Simulation summary

We ran PBEsol+DMFT on SrNiCu₂ (space group R3̄m) and found that its electronic heat capacity coefficient γ is 5.532 mJ/(mol K²).

When PdAgCuO₄ (space group Imma) ((001) biaxial strain, ε = -0.5%) is calculated with PBEsol+DMFT, the electronic heat capacity coefficient γ is 17.780 mJ/(mol K²).

When Nb₂CoSi₂ (010) (space group C2/m) (t_film = 3.7 Å) is calculated with PBEsol+DMFT, the electronic heat capacity coefficient γ is 12.530 mJ/(mol K²).

We ran PBEsol+DMFT on 1T-PdSe₂ (sheared by +2.25% between the [0001] and [11̄00] axes) and found that its electronic heat capacity coefficient γ is 3.093 mJ/(mol K²).

We ran PBEsol+DMFT on CoFe (space group C2/m) and found that its electronic heat capacity coefficient γ is 15.562 mJ/(mol K²).

We ran PBEsol+DMFT on Nb₂MoCo (space group P4/mmm) and found that its electronic heat capacity coefficient γ is 12.548 mJ/(mol K²).

We ran PBEsol+DMFT on Ru₄CoNi₃ (space group Imm2) and found that its electronic heat capacity coefficient γ is 40.032 mJ/(mol K²).

When ZrNbPd2Ga2 (space group Pm) is calculated with PBEsol+DMFT, the electronic heat capacity coefficient γ is 9.150 mJ/(mol K²).

We ran PBEsol+DMFT on ordered Zr₀.₅Ti₀.₅Si (space group Amm2) and found that its electronic heat capacity coefficient γ is 1.608 mJ/(mol K²).

When Ti₂NbWC₃ (space group Cm) is calculated with PBEsol+DMFT, the electronic heat capacity coefficient γ is 6.979 mJ/(mol K²).

We ran PBEsol+DMFT on TiCo₂Ge (space group Fm3̄m) ((110) biaxial strain, ε = +2%) and found that its electronic heat capacity coefficient γ is 27.700 mJ/(mol K²).

We ran PBEsol+DMFT on Co₂GaGe (space group Fm3̄m) (+2.25% [111] uniaxial strain, lateral dimensions fixed) and found that its electronic heat capacity coefficient γ is 27.900 mJ/(mol K²).

When a slab model of the (101̄0) surface of TiPdIn (roughly 8 Å in thickness, outermost In sites occupied by Mg) is calculated with PBEsol+DMFT, the electronic heat capacity coefficient γ is 10.839 mJ/(mol K²).

When CoAg (space group R-3m) (+1.6% biaxial strain in the (0001) plane, other dimensions held) is calculated with PBEsol+DMFT, the electronic heat capacity coefficient γ is 109.12 mJ/(mol K²).

We ran PBEsol+DMFT on Ru5Co (space group Cmmm) and found that its electronic heat capacity coefficient γ is 20.490 mJ/(mol K²).

We ran PBEsol+DMFT on Co3Al2 (space group R-3m) (-0.8% uniaxial strain along [0001]) and found that its electronic heat capacity coefficient γ is 45.195 mJ/(mol K²).

When ZrTiAs2 (space group R-3m) is calculated with PBEsol+DMFT, the electronic heat capacity coefficient γ is 7.676 mJ/(mol K²).

We ran PBEsol+DMFT on TiV₂Co₆Sn₃ (space group Immm) (under 16 GPa pressure) and found that its electronic heat capacity coefficient γ is 99.40 mJ/(mol K²).

We ran PBEsol+DMFT on beta-TiBr3 (space group P63/mcm) (at 3 GPa) and found that its electronic heat capacity coefficient γ is 11.432 mJ/(mol K²).

We ran PBEsol+DMFT on CaRh₃SiGe (space group P6̄m2) and found that its electronic heat capacity coefficient γ is 5.430 mJ/(mol K²).

When YCo2Sn (space group I4/mmm) (on the lattice of YRh2Sn) is calculated with PBEsol+DMFT, the electronic heat capacity coefficient γ is 19.812 mJ/(mol K²).

We ran PBEsol+DMFT on ordered Zr₀.₅Ti₀.₅Ir₃ (space group Fm3̄m) (uniaxial strain ∥ [001]: -0.8%) and found that its electronic heat capacity coefficient γ is 6.204 mJ/(mol K²).

We ran PBEsol+DMFT on ScNbMnFe (space group P4/nmm) and found that its electronic heat capacity coefficient γ is 16.164 mJ/(mol K²).

We ran PBEsol+DMFT on CoAgTe₄ (space group P2/m) and found that its electronic heat capacity coefficient γ is 6.906 mJ/(mol K²).

When Ti₆CrSb₂ (space group Amm2) is calculated with PBEsol+DMFT, the electronic heat capacity coefficient γ is 23.742 mJ/(mol K²).

When ZrMo₆P₄ (space group P6̄m2) is calculated with PBEsol+DMFT, the electronic heat capacity coefficient γ is 17.70 mJ/(mol K²).

When ScRhPb (space group Pnma) is calculated with PBEsol+DMFT, the electronic heat capacity coefficient γ is 2.475 mJ/(mol K²).

When MoSe2 (space group R-3m) is calculated with PBEsol+DMFT, the electronic heat capacity coefficient γ is 2.256 mJ/(mol K²).

When TiMnSb (space group P4/nmm) (+2.25% shear strain between [001] and [100]) is calculated with PBEsol+DMFT, the electronic heat capacity coefficient γ is 5.277 mJ/(mol K²).

When RuCo₅Cu₂ (space group Immm) (sheared by +1.5% between the [001] and [100] axes) is calculated with PBEsol+DMFT, the electronic heat capacity coefficient γ is 132.40 mJ/(mol K²).

We ran PBEsol+DMFT on beta-Ti3Au (space group Pm-3n) and found that its electronic heat capacity coefficient γ is 10.668 mJ/(mol K²).

We ran PBEsol+DMFT on Ru₃RhCo₆ (space group P3m1) and found that its electronic heat capacity coefficient γ is 102.7 mJ/(mol K²).